Calculated properties

According to r2SCAN+rVV10 with HSE06 band edges, V on Mg's site in Mg4ZnSe5 (R3m) (site 3a at 0 0 0.4, in the growth that favours it most) has an E_form at the VBM (q = +3) of -0.30 eV, an E_form at the VBM (q = +2) of -0.64 eV, an E_form at the VBM (q = +1) of -0.60 eV, an E_form at the VBM (q = 0) of 1.22 eV and an E_form at the VBM (q = -1) of 4.74 eV.

According to r2SCAN meta-GGA, rhombohedral Al2 Ca1 Pt7 Sr2 (R3̄m, rhombohedral) has a K_0 of 129 GPa.

According to r2SCAN meta-GGA, rhombohedral Ba3 Ga2 H6 O18 P6 (R3̄, rhombohedral) has a principal EFG component V_zz at the Ba site of -10.5 ×10²¹ V/m², an electric field gradient asymmetry η at the barium nucleus of 0.80, a Ba quadrupolar coupling magnitude of 59.9 MHz and a highest Ba NQR frequency of 33.0 MHz.

According to r2SCAN+rVV10, Sc2S3 (R-3m) has a calculated derivative of the smallest direct gap with respect to ln V of 2.01 eV and an inverse volume compressibility of 27.5 GPa.

According to r2SCAN meta-GGA, monoclinic F8 Sc2 Sr1 (C2/m, monoclinic) has a 1D u_rms(Sr) at 0 K of 0.042 angstrom, a 1D u_rms(Sc) at 0 K of 0.041 angstrom and a 1D u_rms(F) at 0 K of 0.060 angstrom.

At the r2SCAN meta-GGA level, orthorhombic Ag1 Sn1 Sr1 (Pnma, orthorhombic) shows a cell volume per atom of 27.2 Å³/atom.

According to r2SCAN meta-GGA, the (001) surface of Mn2CuAl3 (C2/m) has a vacuum work function of 4.66 eV.

According to HSE06+BSE, pyroxene-type BiGaO₃ (+2.4% uniaxial strain along [001]) has a 589 nm refractive index with excitonic contributions included of 2.330.

At the HSE06 hybrid DFT level, trigonal O9 Ti2 V4 (P3̄c1, trigonal) shows a calculated smallest valence-to-conduction band separation at the same k-point of 1.63 eV.

According to r2SCAN meta-GGA, PtSbSe (P213) has a principal EFG component V_zz at the Sb site of 27.9 ×10²¹ V/m², an electric field gradient asymmetry η at the antimony nucleus of 0.00, a Sb quadrupolar coupling magnitude of 366 MHz, a highest Sb NQR frequency of 110 MHz, a principal EFG component V_zz at the Se site of 2.20 ×10²¹ V/m² and an electric field gradient asymmetry η at the selenium nucleus of 0.00.

At the r2SCAN meta-GGA level, hexagonal La1 Rh4 Sn2 Y1 (P6̄m2, hexagonal) shows a ρλ product along the least favorable axis of 24.9 ×10⁻¹⁶ Ω m².

According to DFT (PBEsol), a slab cut parallel to the (101̄0) plane of Al1 C1 Cr1 Ta1 (about 8 Å thick (on the ordered crystal's own axes)) has a vacuum work function of 4.22 eV.